Simulation summary

[r²SCAN] CoCrKP2 (space group I-4m2): D_calc = 3.68 g/cm3, E_compound − E_competing phases = 26 meV per atom, atomization energy per atom = 3.71 eV/atom, density of states at the Fermi level = 0.33 per eV per atom
[r2SCAN+rVV10] GeCl2 (space group Pnma): D_calc = 2.78 g/cm3, atomization energy per atom = 3.11 eV/atom
[r²SCAN] Co2YB6 (space group Cmmm): D_calc = 5.64 g/cm3, E_compound − E_competing phases = 56 meV per atom, atomization energy per atom = 6.07 eV/atom, density of states at the Fermi level = 0.38 per eV per atom
[r²SCAN] WLiNaO4 (space group Cmcm): D_calc = 4.89 g/cm3, E_compound − E_competing phases = 39 meV per atom, atomization energy per atom = 5.48 eV/atom
[r2SCAN+rVV10] RhAcP (space group P63/mmc): D_calc = 9.11 g/cm3, atomization energy per atom = 5.70 eV/atom, density of states at the Fermi level = 0.689 per eV per atom
[r²SCAN] ZnMn2P2 (space group P42/nmc): D_calc = 4.39 g/cm3, E_compound − E_competing phases = 16 meV per atom, atomization energy per atom = 3.39 eV/atom
[r2SCAN+D4] Bi2O2Se (space group Pnma): D_calc = 8.80 g/cm3, E_compound − E_competing phases = 91 meV per atom
[r2SCAN+U] PdCoK2F6 (space group P4/mmm): D_calc = 4.09 g/cm3, E_compound − E_competing phases = 12 meV per atom
[r2SCAN+rVV10] LiAg2SbS3 (space group Cc): D_calc = 4.90 g/cm3, E_compound − E_competing phases = 23 meV per atom, atomization energy per atom = 3.34 eV/atom
[r²SCAN] IrCaB (space group P-6m2): D_calc = 8.03 g/cm3, E_compound − E_competing phases = 40 meV per atom, atomization energy per atom = 5.75 eV/atom, density of states at the Fermi level = 0.36 per eV per atom
[GGA-PBEsol] ZnSc (space group Fd-3m): D_calc = 5.108 g/cm3, avg. NN distance rNN = 2.856 Å, cell length a = 6.596 Å, average Sc-site bond length (8 nearest neighbors) = 2.856 Å
[r2SCAN+rVV10] V2PbO6 (space group C2/m): D_calc = 5.83 g/cm3, E_compound − E_competing phases = 24 meV per atom, atomization energy per atom = 5.66 eV/atom [experiment: V2PbO6 (Pnma): density = 5.88 g/cm³]
[r²SCAN] Rh2NiMgB (space group P4/mbm): D_calc = 8.24 g/cm3, E_compound − E_competing phases = 16 meV per atom, atomization energy per atom = 5.15 eV/atom, density of states at the Fermi level = 0.41 per eV per atom
[r2SCAN+rVV10] Bi3Pd3Cs (space group P63/m): D_calc = 8.53 g/cm3, E_compound − E_competing phases = 79 meV per atom, atomization energy per atom = 3.40 eV/atom, density of states at the Fermi level = 0.59 per eV per atom
[r2SCAN+rVV10] Cu4Mn3As3 (space group Cmcm): D_calc = 7.44 g/cm3, E_compound − E_competing phases = 46 meV per atom, atomization energy per atom = 3.84 eV/atom, density of states at the Fermi level = 0.17 per eV per atom
[r²SCAN] W2HfScB6 (space group Amm2): D_calc = 10.93 g/cm3, atomization energy per atom = 7.10 eV/atom, density of states at the Fermi level = 0.18 per eV per atom
[r²SCAN] LiCu4FeO8 (space group F-43m): D_calc = 5.35 g/cm3, E_compound − E_competing phases = 4 meV per atom, atomization energy per atom = 4.18 eV/atom
[r²SCAN] Co4Fe4C (space group I4/mmm): D_calc = 7.96 g/cm3, E_compound − E_competing phases = 207 meV per atom, atomization energy per atom = 5.01 eV/atom, density of states at the Fermi level = 0.44 per eV per atom
[r2SCAN+U] hexagonal Al2SrO4 (space group P6322): D_calc = 3.49 g/cm3, E_compound − E_competing phases = 44 meV per atom
[r²SCAN] Ag2CuAsS4 (space group Pmn21): D_calc = 4.79 g/cm3, E_compound − E_competing phases = 25 meV per atom, atomization energy per atom = 3.22 eV/atom
[r²SCAN] ZnRe2Ti5 (space group P4/mmm): D_calc = 8.92 g/cm3, atomization energy per atom = 5.30 eV/atom, density of states at the Fermi level = 0.864 per eV per atom
[GGA-PBE] CuPdLi (space group Cmmm): D_calc = 7.41 g/cm3, E_compound − E_competing phases = 17 meV per atom, atomization energy per atom = 3.22 eV/atom, density of states at the Fermi level = 0.24 per eV per atom
[r2SCAN+U] VAuF7 (space group Cm): D_calc = 4.62 g/cm3
[PBE+D3(BJ)] Al2B2N2AsP (space group P-6m2), 3/3 superlattice: D_calc = 3.007 g/cm3, avg. NN distance rNN = 1.854 Å, cell length a = 3.206 Å, c = 38.99 Å, mean bond length at the As site for 3-fold coordination = 1.865 Å, mean bond length at the P site for 3-fold coordination = 1.851 Å
[r²SCAN] IrMnTiSi (space group F-43m): D_calc = 10.55 g/cm3, atomization energy per atom = 5.66 eV/atom
[r²SCAN] ScMn2Fe4Ga6 (space group Immm): D_calc = 7.24 g/cm3, E_compound − E_competing phases = 18 meV per atom, atomization energy per atom = 3.82 eV/atom, density of states at the Fermi level = 0.52 per eV per atom
[r2SCAN+U] LaFeIrO6 (space group P21/m): D_calc = 6.85 g/cm3, E_compound − E_competing phases = 36 meV per atom
[r²SCAN] MoTcCH (space group P3m1): D_calc = 9.16 g/cm3, E_compound − E_competing phases = 312 meV per atom, atomization energy per atom = 5.29 eV/atom, density of states at the Fermi level = 0.50 per eV per atom
[r²SCAN] FeRuO3F2 (space group Cc): D_calc = 5.29 g/cm3, atomization energy per atom = 4.72 eV/atom
[vdW-DF2] OH2BrCl3 (space group Cm): D_calc = 2.15 g/cm3
[r²SCAN] Nb2LiN3 (space group Immm): D_calc = 6.47 g/cm3, E_compound − E_competing phases = 26 meV per atom, atomization energy per atom = 6.05 eV/atom, density of states at the Fermi level = 0.27 per eV per atom
[GGA-PBEsol] SrBa3Cl8 (space group Pm-3m): D_calc = 3.558 g/cm3, avg. NN distance rNN = 3.055 Å, cell length a = 7.150 Å, mean bond length at the Sr site for 8-fold coordination = 3.034 Å, mean bond length at the Ba site for 8-fold coordination = 3.117 Å